Calculated properties

## CsRb2SbF6 (space group R3)
GGA-PBEsol results
lowest optical phonon at the zone centre (negative if imaginary): 63.18 cm⁻¹

## ZnAl2SiP4 (space group I-42m), on the lattice of ZnGa2SiP4
GGA-PBEsol results
lowest optical phonon at the zone centre (negative if imaginary): 110.9 cm⁻¹

## orthorhombic Mg₂HgZnTe₄ (space group Pmm2), -0.8% equibiaxial strain in (100)
r²SCAN results
lowest optical phonon at the zone centre (negative if imaginary): 25.37 cm⁻¹
mean electronic relative permittivity: 7.050
long-wavelength refractive index (mean over directions): 2.655

## TiTaRuAl5 (space group P4/mmm)
SevenNet-l3i5 (machine-learned potential) results
lowest optical phonon at the zone centre (negative if imaginary): -115.0 cm⁻¹

## trigonal Zr₃WIn₂C₂ (space group P3m1)
GGA-PBEsol results
lowest optical phonon at the zone centre (negative if imaginary): 59.72 cm⁻¹
resistivity from phonons at 300 K (in the basal plane): 24.73 μΩ cm
resistivity from phonons at 300 K (along c): 87.32 μΩ cm
electrons' mean free path at 300 K: 14.36 nm

## cubic FeAu₂Ga (space group Fm-3m)
PET-OMat-S (machine-learned potential) results
remark: not the ground state
lowest optical phonon at the zone centre (negative if imaginary): 81.37 cm⁻¹

## 4H-carborundum (space group P6₃mc)
PET-OMat-S (machine-learned potential) results
lowest optical phonon at the zone centre (negative if imaginary): 190.4 cm⁻¹

## rhombohedral Zr₃S₅Se (space group R3)
r²SCAN+D3(BJ) results
lowest optical phonon at the zone centre (negative if imaginary): 65.60 cm⁻¹

## tetragonal Sr₃Sc₂Cu₂O₅Se₂ (space group I4/mmm)
MACE-MPA-0 (machine-learned potential) results
lowest optical phonon at the zone centre (negative if imaginary): -60.74 cm⁻¹

## Bi2ScAlO6 (space group R3), +1.5% biaxial strain in the (0001) plane
r²SCAN+D3(BJ) results
lowest optical phonon at the zone centre (negative if imaginary): 72.24 cm⁻¹
mean electronic relative permittivity: 5.512
long-wavelength refractive index (mean over directions): 2.348
birefringence (extraordinary less ordinary index): -0.067

## CsKTl2O2 (space group Cm)
MACE-MPA-0 (machine-learned potential) results
lowest optical phonon at the zone centre (negative if imaginary): 36.76 cm⁻¹

## Ag2ZnGeTe4 (space group I-4)
r²SCAN results
lowest optical phonon at the zone centre (negative if imaginary): 27.66 cm⁻¹

## cubic Hf₂PdAu (space group Fm-3m)
GGA-PBEsol results
lowest optical phonon at the zone centre (negative if imaginary): 49.99 cm⁻¹

## orthorhombic AlB₃P₂Bi₂ (space group Cmm2)
DFT-LDA results
lowest optical phonon at the zone centre (negative if imaginary): -54.16 cm⁻¹

## In2Ga3P2As3 (space group R3m)
GGA-PBEsol results
lowest optical phonon at the zone centre (negative if imaginary): 36.97 cm⁻¹
mean lattice thermal conductivity at 300 K: 15.54 W/(m K)
lattice thermal conductivity across the c axis at 300 K: 17.88 W/(m K)
mean lattice thermal conductivity at 300 K with a single isotope of each element: 15.67 W/(m K)

## tetragonal dilead silicate (space group I4/mmm)
vdW-DF3-opt2 results
lowest optical phonon at the zone centre (negative if imaginary): -25.06 cm⁻¹

## orthorhombic Ta₂PdSi₂ (space group Immm), lattice parameters set to Zr₂PdSi₂ values
PET-OMat-S (machine-learned potential) results
lowest optical phonon at the zone centre (negative if imaginary): 19.74 cm⁻¹

## trigonal Cd₂Hg₂Se₃Te (space group P3m1)
Stillinger-Weber (force field) results
lowest optical phonon at the zone centre (negative if imaginary): 34.94 cm⁻¹

## TaNbCo2Si2 (space group P-4m2), +1.5% biaxial strain in the (001) plane
GGA-PBEsol results
lowest optical phonon at the zone centre (negative if imaginary): 146.2 cm⁻¹

## tetragonal SiGe₇ (space group P-4m2)
GFN1-xTB (tight binding) results
lowest optical phonon at the zone centre (negative if imaginary): 54.21 cm⁻¹

## trigonal Zn₃Se₂Te (space group P3m1)
r²SCAN results
lowest optical phonon at the zone centre (negative if imaginary): 43.58 cm⁻¹

## tetragonal Au₂AgZn (space group P4mm)
GGA-PBEsol results
lowest optical phonon at the zone centre (negative if imaginary): 71.82 cm⁻¹
resistivity from phonons at 300 K (in the basal plane): 6.098 μΩ cm
resistivity from phonons at 300 K (along c): 7.115 μΩ cm
electron-phonon coupling constant λ: 0.353
electrons' mean free path at 300 K: 14.69 nm

## tetragonal MgWPd₆ (space group P4/mmm)
EAM (force field) results
lowest optical phonon at the zone centre (negative if imaginary): 85.48 cm⁻¹

## SrN3Cl (space group P21/m)
r²SCAN results
lowest optical phonon at the zone centre (negative if imaginary): 81.61 cm⁻¹
mean electronic relative permittivity: 3.058
long-wavelength refractive index (mean over directions): 1.749

## tetragonal Pb₂CuO₂F₂ (space group I4/mmm), lattice parameters set to Ba₂CuO₂F₂ values
r²SCAN results
lowest optical phonon at the zone centre (negative if imaginary): -97.22 cm⁻¹

## tetragonal MgCdPt₂In₂ (space group P-4m2), +2% equibiaxial strain in (001)
GGA-PBEsol results
lowest optical phonon at the zone centre (negative if imaginary): 69.29 cm⁻¹

## tetragonal Hf₂GaSb₃ (space group P-4m2), under 6 GPa pressure
DFT-LDA results
lowest optical phonon at the zone centre (negative if imaginary): 85.32 cm⁻¹

## monoclinic Ca₂O₂Cl₃ (space group C2/m), ε = -3% along [100], all other strain components zero
HSE results
lowest optical phonon at the zone centre (negative if imaginary): 86.31 cm⁻¹

## Heusler TiCu₂Al
r²SCAN results
lowest optical phonon at the zone centre (negative if imaginary): 143.8 cm⁻¹

## orthorhombic CaSnSSe (space group Pmm2)
PET-OMat-S (machine-learned potential) results
lowest optical phonon at the zone centre (negative if imaginary): 51.11 cm⁻¹

## orthorhombic Sc₂Rh₂Zn (space group Immm)
MACE-MPA-0 (machine-learned potential) results
lowest optical phonon at the zone centre (negative if imaginary): 88.71 cm⁻¹

## tetragonal InGaAl₂N₄ (space group I-42m), -2.4% equibiaxial strain in (001)
r²SCAN results
lowest optical phonon at the zone centre (negative if imaginary): 181.3 cm⁻¹